DFT results

r²SCAN gives CeAcTaN₄ in Cmcm a volume of 15 Å³ per atom.